Simulation summary

Calculations on SiPtO4 in No. 65 with optB88-vdW yield a unit cell volume (Z = 2) of 116.1 Å³.

With r²SCAN, we obtain for Mg3VO4 in No. 221 a unit-cell volume (Z = 1) of 76.00 Å³.

With PBEsol+U, we obtain for ordered Ti0.5Zr0.5O2 in No. 65 a unit-cell volume (12 atoms) of 139.1 Å³.

Calculations on Sb7Te in No. 156 with r²SCAN+rVV10 yield a volume of the unit cell (Z = 1) of 265.7 Å³.

Calculations on AuGa in No. 62 with r²SCAN yield a cell volume V (8 atoms) of 141.9 Å³.

With r²SCAN, we obtain for Cr2MnRuN in Amm2 a cell volume V (Z = 2) of 117.9 Å³.

With SCAN, we obtain for magnesium orthotitanate in No. 12 a unit cell volume of 161.2 Å³ and a number of atoms in the cell of 14.

With r²SCAN, we obtain for HfSn(PO4)2 in No. 15 a unit-cell volume (Z = 4) of 731.5 Å³.

Calculations on cubic SrSnO3 in Pm-3m with GGA-PBE yield a unit cell volume of 68.96 Å³ and a number of atoms in the cell of 5.

With GGA-PBEsol, we obtain for In2SeS4 in No. 87 a unit cell volume (Z = 2) of 330.6 Å³.

With r²SCAN+D3(BJ), we obtain for Zr3TiGaAl3 in Pm a volume of the unit cell of 144.0 Å³, a number of formula units Z of 1 and a volume per atom of 18.00 Å³.

With GGA-PBE, we obtain for Hf2SnGeO8 in No. 6 a unit cell volume (12 atoms) of 140.4 Å³ and a volume per atom of 11.70 Å³.

Calculations on Sn(AsO4)(OH)·H2O in No. 2 with r²SCAN yield a unit-cell volume (Z = 2) of 254.8 Å³.

Calculations on V2CrRu9 in No. 123 with GGA-PBEsol yield a unit cell volume of 157.9 Å³, a number of atoms in the cell of 12 and a volume per atom of 13.16 Å³.

Calculations on silver chloride in No. 136 with GFN1-xTB (tight binding) yield a unit cell volume (8 atoms) of 227.3 Å³.

With HSEsol, we obtain for CuCd2InSe4 in No. 121 a volume of the unit cell (16 atoms) of 414.2 Å³.